r2SCAN+rVV10 gives AgSbSCl<sub>2</sub> [Cmcm] an interlayer binding energy without relaxation of the isolated layer of 57.0 meV/Å^2, a center-to-center distance between adjacent layers in the bulk of 6.96 Å and a shortest distance between atoms in adjacent layers of 3.25 Å.